Calculated properties

Ta$_{7}$Mo in R$\bar{3}$m, No. 166 / MS-B86bl / volume of the unit cell (hexagonal axes, Z = 3) 418.6 Å³
KTlAl$_{2}$F$_{8}$ in Cmmm, No. 65 / RPBE / volume of the unit cell 364.0 Å³ / number of formula units Z 2
Ta$_{2}$VB$_{2}$ in P4/mbm, No. 127 / DFT-r2SCAN / volume of the unit cell (10 atoms) 116.3 Å³
Sr$_{2}$GeTe$_{5}$ in Cm, No. 8 / DFT-PBEsol / volume of the unit cell (Z = 2) 530.4 Å³
LaLu3O6 in Pmc21 / DFT-PBE / volume of the unit cell (20 atoms) 284.6 Å³
defect chalcopyrite cadmium thiogallate / DFT-PBEsol / volume of the unit cell 310.5 Å³ / number of atoms in the cell 14
SrTiNiAs2 in I-4m2 / r2SCAN-L / volume of the unit cell 204.0 Å³ / number of atoms in the cell 10 / volume per atom 20.40 Å³
Sn$_{2}$CdHgTe$_{4}$ in P2/m, No. 10 / DFT-r2SCAN / volume of the unit cell 243.8 Å³ / number of formula units Z 1
AuCu$_{5}$ in P$\bar{6}$2m, No. 189 / EAM (force field) / volume of the unit cell 76.71 Å³ / number of atoms in the cell 6
RbCu$_{2}$I$_{3}$ in Cmcm, No. 63 / r2SCAN+rVV10 / volume of the unit cell (Z = 4) 793.2 Å³ / volume per atom 33.05 Å³
Li$_{2}$Mg$_{4}$Ni$_{9}$P$_{3}$ in P$\bar{3}$m1, No. 164 / DFT-r2SCAN / volume of the unit cell 220.7 Å³ / number of formula units Z 1
Ca3MgF8 in Pm-3m / DFT-PBEsol / volume of the unit cell (12 atoms) 148.9 Å³
Sr$_{6}$As$_{3}$P in Cm, No. 8 / PET-OMAD-S (machine-learned potential) / volume of the unit cell 620.8 Å³ / number of formula units Z 2
Ta4Nb2CN2 in P1 / DFT-r2SCAN / volume of the unit cell 121.6 Å³ / number of atoms in the cell 9
AlB2-type TiB2 in P6/mmm / MACE-MPA-0 (machine-learned potential) / volume of the unit cell 25.64 Å³ / number of atoms in the cell 3
RhTa$_{13}$O$_{34}$ in P1, No. 1 / r2SCAN+rVV10 / volume of the unit cell (48 atoms) 563.0 Å³
Ge$_{5}$C$_{3}$ in Pmm2, No. 25 / DFT-PBEsol / volume of the unit cell 112.5 Å³ / number of atoms in the cell 8
vaterite calcium carbonate in C2/c, No. 15 / DFT-r2SCAN / volume of the unit cell 750.6 Å³ / number of formula units Z 12
HoCuSnCl6 in R3 / DFT-PBEsol / volume of the unit cell (hexagonal axes) 726.3 Å³ / number of formula units Z 3
MgWSe$_{4}$ in P2/c, No. 13 / PET-OMat-S (machine-learned potential) / volume of the unit cell 290.2 Å³ / number of formula units Z 2 / volume per atom 24.18 Å³
sphalerite (zinc sulphide) / MS2 / volume of the unit cell 156.6 Å³ / number of formula units Z 4
NiCr$_{2}$Se$_{4}$ in Fd$\bar{3}$m, No. 227 / DFT-PBE (remark: doubtful) / volume of the unit cell 1092 Å³ / number of atoms in the cell 56 / volume per atom 19.50 Å³
PtNi$_{3}$Si$_{4}$ in Pm, No. 6 / DFT-PBE / volume of the unit cell 104.3 Å³ / number of atoms in the cell 8
Cu$_{2}$SiS$_{2}$Te in Imm2, No. 44 / DFT-r2SCAN / volume of the unit cell 241.4 Å³ / number of atoms in the cell 12